Simulation summary

Compound; Symmetry; Method; Result
MnTe2; R-3m; SCAN+rVV10; "volume of the conventional unit cell (hexagonal axes) 473.3 Å³; number of atoms in the cell 18"
LuCoSi; P4/nmm, #129; MS0; volume of the conventional unit cell (6 atoms) 95.95 Å³
Ba2Zn4Al2SiGe; Amm2; vdW-DF3-opt2; "volume of the conventional unit cell 429.1 Å³; number of atoms in the cell 20; volume per atom 21.45 Å³"
Mg2VO3; C2/m, #12; r2SCAN; "volume of the conventional unit cell (Z = 4) 227.5 Å³; volume per atom 9.480 Å³"